We ran PBEsol on intermetallic NbMn8Ni3 (P3m1, trigonal) and found that its volume of the unit cell (12 atoms) is 135.0 Å³.
When ScCu3 (Fm-3m) is calculated with r²SCAN+SOC, the volume of the unit cell (Z = 4) is 222.6 Å³.
We ran r²SCAN+rVV10 on H2S3Cl3F3 (P1, triclinic) and found that its volume of the unit cell (11 atoms) is 201.7 Å³.
When the mercury manganese oxide HgMnO3 (Pm-3m, cubic) is calculated with SevenNet-0 (machine-learned potential), the volume of the unit cell is 56.69 Å³, the number of atoms in the cell is 5 and the volume per atom is 11.34 Å³.
We ran r²SCANh on Ba2H3I (P-3m1) and found that its volume of the unit cell (Z = 1) is 142.4 Å³.
When zirconium(IV) molybdate (C2/m, monoclinic) is calculated with r²SCAN+D4, the volume of the unit cell (Z = 2) is 347.4 Å³.
We ran r2SCAN on intermetallic Ca3Ag2Zn (P4/mmm, tetragonal) and found that its volume of the unit cell is 149.2 Å³ and its number of atoms in the cell is 6.
We ran PBEsol on Si3C (P-3m1, trigonal) and found that its volume of the unit cell is 115.8 Å³ and its number of atoms in the cell is 8.
We ran PET-MAD-S 1.6 (machine-learned potential) on GeNbF6 (Fm-3m) and found that its volume of the unit cell is 605.3 Å³, its number of formula units Z is 4 and its volume per atom is 18.92 Å³.
When Na3LaAs2 (P-3m1) is calculated with r2SCAN, the volume of the unit cell is 143.8 Å³ and the number of atoms in the cell is 6.
When Hf3Ta3C2N (P3, trigonal) is calculated with SevenNet-l3i5 (machine-learned potential), the volume of the unit cell is 135.3 Å³ and the number of atoms in the cell is 9.
We ran r2SCAN on CuSi4P3 (R3m, rhombohedral) and found that its volume of the unit cell (hexagonal axes) is 439.7 Å³, its number of atoms in the cell is 24 and its volume per atom is 18.32 Å³.
When the rubidium strontium tin telluride Rb2SrSnTe4 (I-42m, tetragonal) is calculated with r2SCAN, the volume of the unit cell is 636.9 Å³ and the number of atoms in the cell is 16.
When CuGe2As3 (Cc) is calculated with r2SCAN, the volume of the unit cell is 527.4 Å³, the number of atoms in the cell is 24 and the volume per atom is 21.98 Å³.
When dilithium carbonate (C2, monoclinic) is calculated with r²SCAN+rVV10, the volume of the unit cell is 350.6 Å³ and the number of formula units Z is 6.
When SnGe2Sb2Se6 (R3m, rhombohedral) is calculated with r²SCAN+rVV10, the volume of the unit cell (hexagonal axes, 33 atoms) is 855.7 Å³.
We ran r2SCAN on intermetallic UNiRu2 (P4/mmm, tetragonal) and found that its volume of the unit cell is 59.64 Å³, its number of atoms in the cell is 4 and its volume per atom is 14.91 Å³.
We ran PBEsol on CuPt-ordered In0.5Al0.5P and found that its volume of the unit cell (hexagonal axes, 12 atoms) is 273.7 Å³.
We ran r²SCAN+D3(BJ) on 3R-MoSe2 (R3m) and found that its volume of the unit cell (hexagonal axes) is 184.1 Å³ and its number of atoms in the cell is 9.
We ran PBEsol on intermetallic Ni3Cu2 (I4/mmm, tetragonal) and found that its volume of the unit cell is 107.0 Å³, its number of atoms in the cell is 10 and its volume per atom is 10.70 Å³.
We ran PBE0-1/3 on platinum(II) sulfate (Cmcm, orthorhombic) and found that its volume of the unit cell is 271.1 Å³, its number of atoms in the cell is 24 and its volume per atom is 11.29 Å³.
When chalcopyrite CuTlSe2 is calculated with PBEsol, the volume of the unit cell (16 atoms) is 401.8 Å³.
When intermetallic ScTa (P4/mmm, tetragonal) is calculated with MACE-MPA-0 (machine-learned potential), the volume of the unit cell (2 atoms) is 40.33 Å³.
We ran r2SCAN on tricalcium dinitride (Pbcn, orthorhombic) and found that its volume of the unit cell is 347.6 Å³ and its number of formula units Z is 4.